Computed values

Ta-Cr compound Ta5Cr3 (#123); DFT (r2SCAN); DOS near E_F (about ±0.2 eV): 1.110 states/eV per atom
Ca-Mg-Cu compound Ca2Mg2Cu (#166), (11-20) slab, 10.4 Å film; hybrid DFT (HSE06); DOS near E_F (about ±0.2 eV): 0.615 states/eV per atom
VRhCoPt (Pmmm); DFT (r2SCAN) (remark: doubtful); DOS near E_F (about ±0.2 eV): 0.627 states/eV per atom; average v_F: 3.461 10⁵ m/s; spin polarization near the Fermi level: -82.31 %; maximum spin magnetic moment on a single atom: 1.717 μB
TiRuIr2Si5 (P3m1), on the lattice of TiRuNi2Si5; MS2; DOS near E_F (about ±0.2 eV): 0.480 states/eV per atom